Computed values

Y₄BiSb₂Se in P2/m, No. 10 was studied in r2SCAN+rVV10, where its real dielectric function ε1(633 nm) equals 9.8 and its imaginary dielectric function ε2(633 nm) equals 8.4.
Pt 4f core electrons in Pt₂Si₃ in P6₃/mmc, No. 194 (reference: platinum, in space group 225) was studied in r²SCAN, where its binding energy relative to the Fermi level equals 73.15 eV, its core-level shift equals 2.08 eV, its core-level binding energy shift due to initial-state effects equals 1.30 eV and its final-state contribution to the CLS equals 0.78 eV.
MgMnScS₄ in C2/c, No. 15 was studied in r²SCAN, where its G-modulus equals 26.2 GPa, its elastic modulus equals 70.1 GPa, its Poisson's ratio equals 0.34, its D_calc equals 2.90 g/cc, its inverse volume compressibility equals 71.9 GPa and its elastic anisotropy index Aᵁ equals 1.0.
Within r2SCAN+SOC, Rb₆OBr₄ in R3̄c, No. 167 is found to have a spin-orbit-induced spin splitting in the valence band of 0.00 meV, a valence-band spin-splitting strength αv of 0.00 eV Å, a spin splitting ΔCB of 0.00 meV and a linear spin-splitting coefficient of the conduction band of 0.00 eV Å.
amorphous Al76Hf13Zr11 oxynitride with 37% N was studied in r2SCAN+rVV10 (remark: a learned potential made the glass), where its material density equals 4.48 g/cc.
Within PBEsol, ordered Cd₀.₂Zn₀.₈Se in I4̄m2, No. 119 (in the MgZn₄Se₅ lattice) is found to have a wavenumber of the lowest-lying optical phonon at the Brillouin zone centre (negative if imaginary) of 39.58 1/cm.
CdSn₂O₂Br₂ in C2/m, No. 12 was studied in DD-RSH-CAM, where its calculated bandgap energy equals 3.4 eV.
Within r2SCAN+U, TlNp2Cl7 in C2/m is found to have a net magnetization of 0.28 T.
Within r²SCAN, HfPtAl₂ in Cmcm, No. 63 is found to have a N(EF) with SOC of 0.31 per eV per atom and a cohesive energy per atom with spin-orbit coupling (SOC) of 5.50 eV/atom.
Within r2SCAN with HSE06 band edges, the H interstitial in MgHgZn₂S₄ in I4̄2m, No. 121 (defect formation energy minimized over growth conditions) (remark: further charges may be stable) is found to have an E_f(q = +1, EF = E_VBM) of -0.07 eV and an E_f(q = -1, EF = E_VBM) of 4.41 eV.
Within r2SCAN with the coupling to phonons, BaCa₆Mg₆ in R3m, No. 160 (spin-orbit: if heavy) is found to have a γ (r2SCAN, with SOC correction if any) of 35.83 mJ/(mol K²).
Within r2SCAN+rVV10, Ti₅CN₄ in R3̄m, No. 166 is found to have a calculated bandgap energy of 0.0 eV.